Calculated properties

LDA run on Ti₅TaAl₂C₄ in P3̄m1 finished: near-Fermi-level density of states (DOS, window half-width ≈ 0.4 eV) = 0.354 states/eV per atom
r2SCAN run on Ag₃Au₇Zn₂ in P2/m finished: worst-axis resistivity scaling figure of merit ρ_0 × λ = 22.8 ×10⁻¹⁶ Ω m²
HSE06 run on defect chalcopyrite zinc thiogallate, S antisite on the Ga site, Wyckoff site 2c, atomic coordinates 0, 0.5, 0.25 (remark: further charges may be stable) finished: (3+/+) thermodynamic transition level above the valence band edge = 0.30 eV, (3+/+) thermodynamic transition level below the conduction band edge = 3.24 eV, (+/0) thermodynamic transition level above the valence band edge = 0.98 eV, (+/0) thermodynamic transition level below the conduction band edge = 2.56 eV, (0/-) thermodynamic transition level above the valence band edge = 1.77 eV, (0/-) thermodynamic transition level below the conduction band edge = 1.77 eV
r2SCAN run on WRu₃Ga₂ in P4/mmm finished: DOS at E_F = 0.59 per eV per atom